DFT results

At the DFT-PBEsol level, CaLu2S3 (space group P-3m1, trigonal) shows a unit-cell volume (Z = 1) of 118.6 Å³ and a volume per atom of 19.76 Å³.
According to DFT-r2SCAN, NiZn2 (space group P4/mmm, tetragonal) has a unit-cell volume of 43.71 Å³ and a number of atoms in the cell of 3.
According to GAM, W (space group P6/mmm) has a conventional cell volume (3 atoms) of 48.92 Å³.
According to DFT-PBEsol, Zr2NbMoN4 (space group Pmm2, orthorhombic) has a unit cell volume (Z = 1) of 87.10 Å³ and a volume per atom of 10.89 Å³.
According to r²SCAN+rVV10, KCu3O4 (space group P4/mmm, tetragonal) has a unit-cell volume of 110.5 Å³, a number of formula units Z of 1 and a volume per atom of 13.81 Å³.
According to revPBE+D3, antifluorite K2Te has a unit-cell volume of 531.5 Å³ and a number of atoms in the cell of 12.
According to CHGNet 0.3.0 (machine-learned potential), Sn5GeSi3C3 (space group Cm, monoclinic) has a cell volume V of 491.1 Å³, a number of atoms in the cell of 24 and a volume per atom of 20.46 Å³.
At the MACE-MPA-0 (machine-learned potential) level, YAgSTe (space group C2/m, monoclinic) shows a volume of the conventional unit cell of 419.0 Å³, a number of atoms in the cell of 16 and a volume per atom of 26.19 Å³.
At the DFT-PBEsol level, Cd5Hg7S12 (space group Pm, monoclinic) shows a unit-cell volume (Z = 1) of 605.5 Å³.
At the DFT-PBEsol level, TlMo3Se3 (space group P63/m) shows a unit cell volume of 306.3 Å³ and a number of formula units Z of 2.
According to DFT-PBEsol, Cs2WOBr2Cl3 (space group Fmm2, orthorhombic) has a volume of the conventional unit cell of 1074 Å³ and a number of atoms in the cell of 36.
At the r²SCAN+D3(BJ) level, HfZrSnSe6 (space group R3, rhombohedral) shows a conventional cell volume (hexagonal axes) of 702.0 Å³ and a number of formula units Z of 3.